| formula | space group | method | result |
|---|---|---|---|
| BaZrB2O6 | Pmn21 | DFT-r2SCAN | unit cell volume 272.4 Å³; number of formula units Z 2 |
| Sr2BiTaO6 | P4/mmm | SevenNet-0 (machine-learned potential) | unit cell volume (10 atoms) 155.6 Å³ |
| aluminum indium arsenide (Al5InAs6) | P31m | DFT-HSE06 | unit cell volume (12 atoms) 284.9 Å³ |
| lanthanum manganese oxide (La4Mn3O12) | Cmce | DFT-r2SCAN | unit cell volume 911.2 Å³; number of formula units Z 4; volume per atom 11.99 Å³ |
| BeZnSn2As4 | I-4 | DFT-HSE06 | unit cell volume (Z = 2) 379.9 Å³; volume per atom 23.74 Å³ |
| vanadium nitride (V4N) | Pm-3m | DFT (LDA) | unit cell volume (5 atoms) 57.14 Å³ |
| RuNiAl | P3m1 | PET-OMat-S (machine-learned potential) | unit cell volume 79.71 Å³; number of formula units Z 2; volume per atom 13.29 Å³ |
| gamma-glycine (C2H5NO2) | P31 | HSE06+D3 | unit cell volume (30 atoms) 229.8 Å³ |